Calculations on cubic SrMg2 intermetallic in Fd-3m, No. 227 with r2SCAN yield a unit cell volume of 755.3 Å³ and a number of atoms in the cell of 24. With HSE06, we obtain for monoclinic In2CuAg intermetallic in Pm, No. 6 a unit cell volume of 79.04 Å³ and a number of atoms in the cell of 4. With r2SCAN+rVV10, we obtain for orthorhombic SrYAgTe3 (strontium yttrium silver telluride) in Pnma, No. 62 a unit cell volume of 745.4 Å³ and a number of formula units Z of 4. With r2SCAN, we obtain for monoclinic LaPt6B2 (lanthanum platinum boride) in C2/m, No. 12 a unit-cell volume of 286.9 Å³ and a number of formula units Z of 2. With PBEsol, we obtain for Cu2GeSe2Te in Imm2 a unit cell volume (12 atoms) of 272.2 Å³. Calculations on triclinic Sr3PtN2S2 in P1, No. 1 with r2SCAN yield a unit cell volume (Z = 10) of 1958 Å³ and a volume per atom of 24.48 Å³. Calculations on cubic Ag4InBi intermetallic in F-43m, No. 216 with r2SCAN+D3(BJ)-ATM yield a unit-cell volume of 494.1 Å³ and a number of atoms in the cell of 24. Calculations on rhombohedral YAlSe3 (yttrium aluminum selenide) in R3m, No. 160 with optB86b-vdW yield a unit cell volume (hexagonal axes) of 368.9 Å³, a number of atoms in the cell of 15 and a volume per atom of 24.59 Å³. With MACE-MPA-0 (machine-learned potential), we obtain for cubic PbGe (lead germanide) in F-43m, No. 216 a unit cell volume (8 atoms) of 257.2 Å³ and a volume per atom of 32.15 Å³. With HSE06, we obtain for hexagonal Na2CuP (sodium copper phosphide) in P63/mmc, No. 194 a cell volume V of 147.7 Å³ and a number of formula units Z of 2. Calculations on hexagonal Ta4Mo3 intermetallic in P6/mmm, No. 191 with HSE06 yield a unit cell volume of 121.4 Å³ and a number of formula units Z of 1. With PBEsol, we obtain for spinel MgIn2O4 in Fd-3m, No. 227 a unit cell volume (Z = 8) of 716.1 Å³. Calculations on hexagonal Sc3AuIn2Al3 intermetallic in P-62m, No. 189 with PET-OMAD-S (machine-learned potential) yield a unit cell volume of 175.2 Å³, a number of formula units Z of 1 and a volume per atom of 19.47 Å³. Calculations on NiSc2SiO6 in R-3 with PET-OMat-S (machine-learned potential) yield a volume of the unit cell (hexagonal axes, 30 atoms) of 304.7 Å³. With PBE, we obtain for monoclinic Hf2Zr3Se10 (hafnium zirconium selenide) in C2/m, No. 12 a unit-cell volume of 668.9 Å³ and a number of formula units Z of 2. Calculations on cubic IrSn2 intermetallic in Fm-3m, No. 225 with PET-OMat-S (machine-learned potential) yield a volume of the unit cell (Z = 4) of 266.1 Å³ and a volume per atom of 22.18 Å³.